Within r2SCAN+U+rVV10, Cs3MnBr5 (I4/mcm, No. 140) is found to have a CBM effective mass of 3.20 m_e.
PrGdAg2O4 (P-3m1, No. 164) was studied in r²SCAN (remark: 4f levels left out), where its E_above_hull equals 29 meV atom⁻¹, its theoretical density equals 6.62 g/cm3 and its net magnetisation (Pr-4f moments not included) equals 0.00 μB per formula unit.
Within r²SCAN, CaY2HfO6 (R3, No. 146) is found to have a heat of formation of -3.71 eV atom⁻¹.
RuZn7 (Fm-3m, No. 225) (under uniaxial strain of +1% in the [001] direction) was studied in PBEsol, where its density of states within about 0.2 eV of the Fermi energy equals 0.480 states/eV per atom and its stress along the uniaxial loading direction (positive for tension) equals 1.185 GPa.
YFeNiGe2 (I-4m2) was studied in r²SCAN, where its bare plasma frequency ω_pl equals 2.50 eV, its root-mean-square Fermi velocity equals 2.56 ×10⁵ m/s, its electrical resistivity times electron MFP equals 20.8 ×10⁻¹⁶ Ω m², its smallest principal plasma frequency equals 2.28 eV, its highest plasma frequency ω_p in any direction equals 2.60 eV and its ρλ product along the best axis equals 19.0 ×10⁻¹⁶ Ω m².
Fe5IrSi2 (P-4m2) was studied in PBEsol, where its net magnetic moment μ equals 1.17 Bohr magnetons per atom.
Within PBEsol+SOC, ZrTi5C6 (P-3m1, No. 164) is found to have a density of states within about 0.4 eV of the Fermi energy of 0.168 states/eV per atom.
Co(Bi) in LaBiO3 (R3c, No. 161) was studied in the study of a defect (r2SCAN, against HSE06's band edges), where its E_form (mid-gap Fermi level, growth conditions favoring the defect) equals 1.46 eV.
Within r2SCAN+rVV10, AlSiAsSe (P3m1) (at 600 K) is found to have a Λ_median of heat-carrying phonons of 52 nm, a median heat-carrier speed of 2.7 km/s and a median relaxation time τ of the heat carriers of 18 ps.
Within r²SCAN, Li3YBi2S6 (C2/m, No. 12) is found to have an E_above_hull of 2 meV atom⁻¹, an atomization energy per atom of 3.87 eV atom⁻¹, a theoretical density of 4.70 g/cm3 and a formation energy E_f calculated with spin–orbit coupling (SOC) of -1.210 eV atom⁻¹.
Within r2SCAN+rVV10, In2GaAlSe6 (C2/c, No. 15) is found to have an average Bader volume of In of 17.8 Å³, an average Bader volume of Ga of 14.5 Å³, an average Bader volume of Al of 6.2 Å³ and an average Bader volume of Se of 33.6 Å³.
Y2Ti3O9 (Pnma, No. 62) was studied in r²SCAN, where its computed energy gap equals 2.75 eV.
Within r²SCAN, Mg3NbRh4 (Pmmm, No. 47) (remark: metallic, and in good metals electrons carry most of the heat) is found to have a Pugh's ductility index (B/G) of 2.04, a longitudinal elastic wave velocity (v_l) of 5.47 km/s, a shear-wave speed c_s of 2.98 km/s, an average sound velocity of 3.32 km/s, a Debye characteristic temperature of 400 K and a minimum lattice contribution to the thermal conductivity of 1.0 W m⁻¹ K⁻¹.
SrPt4P6 (C2/c, No. 15) was studied in r²SCAN, where its effective hole mass along a direction 16° from the a axis equals 0.36 m_e, its hole effective mass along the b axis equals 0.47 m_e and its effective hole mass along a direction tilted 16° from the normal to the a–b plane equals 0.88 m_e.
BaNiIrGe2 (I-4m2) was studied in r²SCAN, where its abs. cross section per particle volume (small sphere in water, 400–700 nm) equals 21 μm²/μm³ and its abs. cross section per particle volume (small sphere in water, 700–1350 nm) equals 6.3 μm²/μm³.
Within r²SCAN, zinc(II) sulfate (F-43m, No. 216) is found to have an electron effective mass for density of states calculations of 0.53 m_e, an effective DOS N_c (T = 300 K) of 9.6e+18 cm⁻³, a spacing of the two lowest CBs of 2.68 eV and a splitting of the top two valence bands of 0.00 eV.
Within GW (G0W0 from r2SCAN), topaz (Al2SiO4F2) is found to have a computed smallest valence-to-conduction band separation at the same k-point of 10.05 eV, a VBM quasiparticle weight Z of 0.83 and a QP renormalization factor Z_CBM of 0.87.
Within r²SCAN, KSnAs (P63mc, No. 186) (remark: signs depend on the cell's orientation) is found to have a SHG coefficient d33 of -70.4 pm/V and a SHG coefficient d31 of -3.05 pm/V.
Within r²SCAN, YPtSn4 (Cmcm, No. 63) is found to have a CIELAB lightness L* of 83, a CIELAB a* of 2, a CIE b* of 0.00 and a C* of 2.
Mg2Sc2O5 (P63/mmc, No. 194) was studied in MACE-MPA-0 (machine-learned potential), where its elastic modulus C44 equals 50.03 GPa, its Poisson's ratio (Voigt–Reuss–Hill average) equals 0.327, its longitudinal wave velocity of the polycrystalline aggregate equals 7.810 km/s, its transverse sound velocity v_t of the polycrystalline aggregate equals 3.961 km/s and its Θ_D (elastic) equals 569.1 K.
Within HSE06 + SOC, electron transport in zinc gallium sulfide (P-42m, No. 111) is found to have a S (600 K, doping 1e+18 cm⁻³) of -403 μV/K, a S (600 K, doping 1e+19 cm⁻³) of -215 μV/K and a S (600 K, doping 1e+20 cm⁻³) of -96 μV/K.
Within r2SCAN+D3(BJ), ZrVI6 (P-31m, No. 162) (remark: not the ground state) is found to have a lowest Γ-point phonon frequency excluding acoustic modes (imaginary reported as negative) of 37.91 cm^-1.
BeZn4S5 (I-4m2, No. 119) ((001) in-plane biaxial strain of +1.2%) was studied in PBEsol, where its lowest Γ-point phonon frequency excluding acoustic modes (imaginary reported as negative) equals 71.98 cm^-1, its average electronic part of the relative permittivity equals 5.950, its n_avg (long-wavelength limit, mean over directions) equals 2.439 and its optical birefringence (extraordinary minus ordinary) equals -0.009.
Within r2SCAN+rVV10, Gd3UO4Br4 (Amm2, No. 38) is found to have a largest on-site spin moment (sphere-integrated) of 6.84 Bohr magnetons.
Within r2SCAN+rVV10, C8H8INO4S (P-1, No. 2) is found to have a S quadrupolar coupling constant C_Q (absolute value) of 6.21 MHz, a frequency of the uppermost S NQR line of 3.12 MHz, an EFG tensor eigenvalue V_zz for I of 114 ×10²¹ V/m², a η of the EFG at I of 0.10, an I quadrupolar coupling constant C_Q (absolute value) of 1893 MHz and a frequency of the uppermost I NQR line of 567 MHz.
SrBiO2Br (Cmcm, No. 63) was studied in r²SCAN, where its hole effective mass along the a axis equals 1.0 m_e and its hole effective mass along [001] equals 4.5 m_e.
Within r2SCAN and r2SCAN+rVV10, BiAsS3 (Pnma, No. 62) is found to have a wavenumber of the highest-lying longitudinal polar phonon of 339 cm^-1.
ordered Ga0.5Al0.5Te (P-6m2, No. 187) (T = 600 K) was studied in r2SCAN+rVV10, where its size of cubic forces relative to harmonic forces in per cent for classical thermal motion equals 25, its percentage of the inverse lifetime of heat-carrying phonons due to four-phonon collisions equals 21 and its percentage contribution of tunneling to thermal conductivity equals 1.
Ca2MgZn4Si3 (P-4m2) was studied in r²SCAN, where its bare plasma frequency ω_pl equals 3.71 eV, its root-mean-square Fermi velocity equals 7.02 ×10⁵ m/s, its electrical resistivity times electron MFP equals 26.8 ×10⁻¹⁶ Ω m², its smallest principal plasma frequency equals 1.47 eV, its highest plasma frequency ω_p in any direction equals 4.43 eV and its ρλ product along the best axis equals 19.3 ×10⁻¹⁶ Ω m².
Within r²SCAN, ordered Hf0.5Zr0.5Au2 (P4/mmm, No. 123) is found to have a Fermi-level density of states of 0.39 per eV per atom.
Hole-type charge carriers in SiAsSe3 (R-3, No. 148) was studied in HSE06 + SOC, where its S (300 K, doping 1e+18 cm⁻³) equals 504 μV/K, its S (300 K, doping 1e+19 cm⁻³) equals 306 μV/K, its S (300 K, doping 1e+20 cm⁻³) equals 119 μV/K and its S (300 K, doping 1e+21 cm⁻³) equals 25 μV/K.
TiNb4Ir5 (P4/mmm, No. 123) was studied in r²SCAN, where its abs. cross section per particle volume (small sphere in water, 400–700 nm) equals 7.8 μm²/μm³ and its abs. cross section per particle volume (small sphere in water, 700–1350 nm) equals 6.0 μm²/μm³.